Computed values

formula & symmetry & case & theory & remark & result \\
\hline
Th (100) (Fm-3m) on C (100) (Fd-3m) & - & - & r2SCAN+rVV10 & - & shortest nearest-neighbor distance across the interface 2.50 Å; dipole-induced potential shift at the interface -1.63 eV \\
CsCl-type LaMg & - & - & DFT-r2SCAN & - & E above hull 0.0 meV atom⁻¹; cohesive energy 2.95 eV per atom; mass density 4.30 g/cm³ \\
BeGaBO4 & I-4, no. 82 & - & DFT-HSE06 & - & calculated band gap E_g 6.02 eV \\
MgAlBF8 & Cm, no. 8 & - & HSE06+D3(BJ) & doubtful & ΔH_mix relative to MgB2F8 (C2/m) and MgAl2F8 (C2/m) 10.14 meV atom⁻¹ \\
CuAgAl2 & P4/mmm, no. 123 & - & DFT-r2SCAN & - & ħω_p (intraband, unscreened) 7.82 eV; energy of the lowest plasmon mode 15.58 eV; plasmonic figure of merit −ε′/ε″ at 633 nm 1.2; α_s (opaque sample) 21 %; light transmittance τ_v of a 10 nm layer 23 %; hyperbolic window width 0.00 eV \\
largely disordered Cd3Ru on amorphous ZrO2 with 7 O/nm² between them & - & - & r2SCAN with HSE06 band edges & a learned potential made the glass; doubtful & φ_Bp 3.09 eV \\
Zn2TeSe & Cm & +1.6% biaxial strain in the (001) plane & DFT-r2SCAN & - & lowest optical phonon frequency at Γ (imaginary shown as negative) 38.78 cm^-1 \\
Ti6AgSb2 & P-62m, no. 189 & - & DFT-r2SCAN & - & net spin moment with SOC 0.00 μB per formula unit \\
ZnS (110) (F-43m)/BaS (100) (Fm-3m) junction & - & - & r2SCAN+rVV10 with HSE06 band edges & - & E_v(ZnS) - E_v(BaS) -0.261 eV; E_c(ZnS) - E_c(BaS) 0.0775 eV \\
Na3Ni2Al3Si14 & R-3m & - & DFT-HSE06 & - & E_form -0.06 eV per atom \\
IrP3O9 & P-1, no. 2 & N_O, Wyckoff position 2i (0.48, 0.17, 0.23), at the chemical potential limit that most favours the defect & r2SCAN with HSE06 band edges & further charges may be stable & formation energy in the 0 charge state with the Fermi level at the valence band maximum 2.17 eV; formation energy in the -1 charge state with the Fermi level at the valence band maximum 3.78 eV \\
Cs2TlSb2Cl9 & P-3m1 & - & DFT-HSE06 & - & calculated band gap E_g 2.90 eV \\
BaAgAuF6 & C2, no. 5 & - & DFT-r2SCAN & - & mass density 5.94 g/cm³ \\
rutile NiF2 & P42/mnm & at 300 K & r2SCAN+U & - & lattice thermal conductivity (k_L) 19 W/m-K; isotope-pure lattice thermal conductivity (LTC) 19 W/m-K; κ_ph with boundary scattering for 100 nm grains 13 W/m-K; thermal diffusivity α (lattice only) 6.0 mm²/s; ρc_v 3.11 MJ/(m³ K); C_v-weighted anharmonic phonon linewidth as % of frequency 1.3 \\
Ba2LaMg9 & R-3m & - & DFT-r2SCAN & - & imaginary part of the dielectric constant due to interband transitions at 3 eV 9.8; imaginary part of the dielectric constant due to interband transitions at 5 eV 2.0 \\
Al2O3 (0001) (R-3c) on MoS2 (0001) (R3m) & - & - & r2SCAN+rVV10 & - & work of separation per unit area 0.433 J/m^2; shortest nearest-neighbor distance across the interface 2.78 Å; dipole-induced potential shift at the interface 0.664 eV \\
Si2(CN2)N2 & Aea2, no. 41 & Fe_i & DD-RSH-CAM & further charges may be stable & 300 K emission peak width (FWHM) for capture of a VBM hole by the +1 charge state 1.13 eV \\
Mn2P5O16 & P2/c, no. 13 & - & r2SCAN+U & - & stiffness coefficient c44 29.6 GPa; stiffness coefficient c55 40.4 GPa; stiffness coefficient c66 34.3 GPa; stiffness coefficient c15 -5.5 GPa; stiffness coefficient c25 -9.5 GPa; stiffness coefficient c35 4.0 GPa \\
C9H3Co2FO6 & C2/c & - & r2SCAN+rVV10 & - & electron effective mass along the b axis 49 m₀ \\
Pd (111)/YTaO4 (−111) (M′-fergusonite type) & - & - & r2SCAN+rVV10 & this method failed a lab check: a work of adhesion's change between two substrates & interface separation energy 1.11 J/m^2; work of adhesion W_ad (at most 2γ_metal) 1.11 J/m^2; contact angle 114 deg \\
NiAuAl & I4mm, no. 107 & - & DFT-r2SCAN & - & hyperbolic window width 0.00 eV; mean interband ε″ (800–2500 nm) 20 \\
Fe2NiPd9 & P4/mmm, no. 123 & - & r2SCAN + spin-orbit coupling & - & Ni orbital magnetic moment (spin quantization axis along c) 0.076 μB; orbital magnetic moment of nickel with spins along the a axis 0.089 μB \\
Li3PaNp3S8 & R-3m, no. 166 & - & r2SCAN shifted to the HSE06 gap & - & calculated energy difference ΔE (absorption onset minus band gap) 0.17 eV; E_onset (direct absorption, α = 10/μm) 2.20 eV; α_direct at λ = 589 nm 6.3 per μm; ideal PCE at 0.5 μm absorber thickness (direct transitions only) 26.1 % \\
NbW5 & P-3m1, no. 164 & - & DFT-HSE06 & - & calculated band gap E_g 0.00 eV \\
InGa2Sb3 & Cc, no. 9 & - & HSE06 + spin-orbit coupling & - & smallest eigenvalue of the σ/τ tensor at zero doping and 300 K 0.00032 ×10¹⁸ per Ω m s; smallest eigenvalue of the σ/τ tensor at zero doping and 600 K 0.043 ×10¹⁸ per Ω m s; smallest eigenvalue of the σ/τ tensor at zero doping and 900 K 0.27 ×10¹⁸ per Ω m s \\
TbYSe2 & R-3m, no. 166 & - & PBEsol with the coupling to phonons & - & γ 7.88 mJ/(mol K²) \\
ZrAs2O5 & P1, no. 1 & - & r2SCAN+rVV10 & - & E_form -2.14 eV per atom \\
Ca2ZnIn5 & I4/mmm, no. 139 & - & DFT-r2SCAN & - & DOS at the Fermi level 0.43 per eV per atom \\
delafossite CuRhO2 & R-3m & Rh vacancy, in the growth that favours it most & r2SCAN with HSE06 band edges & - & formation energy in the -3 charge state with the Fermi level at the valence band maximum 6.38 eV \\
Y2Cu4AuGa3 & P-4m2 & - & DFT-r2SCAN & - & worst-axis ρ_0λ 24.6 ×10⁻¹⁶ Ω m² \\
La2CoNiSi4 & Amm2, no. 38 & - & DFT-r2SCAN & - & number of electrons in occupied 3d states per Ni atom 8.9; mean energy of the filled nickel 3d states measured from the Fermi level -2.29 eV; number of electrons in occupied 3p states per Si atom 2.9; mean energy of the filled silicon 3p states measured from the Fermi level -3.21 eV \\
Sr2Mg4Au3Zn & P-4m2, no. 115 & - & DFT-r2SCAN & - & DOS at the Fermi level 0.49 per eV per atom \\